Calculated properties

With DFT-r2SCAN, we obtain for Cr9FeB6 [I4/m, No. 87] (remark: metallic, and in good metals electrons carry most of the heat) a Pugh's ductility index (B/G) of 1.20, a v_l of 8.67 km s⁻¹, a shear-wave speed c_s of 5.45 km s⁻¹, an average speed of sound of 6.00 km s⁻¹, a T_D of 855 K and a minimum lattice thermal conductivity of 2.5 W/(m K).